compound, space group, system, method, surface EA (semi-local DFT) [eV], surface ionisation energy I at the semilocal level [eV]
pyrochlore-type Sc2Si2O7(110) slab, -, -, r2SCAN+rVV10, 2.51, 6.85
MgTaO4(010) slab, "P-1, triclinic", -, r2SCAN+rVV10, 2.64, 6.07
V2O3(SeO4)2, C2/c, (11-1) surface, r²SCAN, 6.74, 9.17
jervisite (NaScSi2O6), -, (110) surface plane, r²SCAN, 1.75, 7.41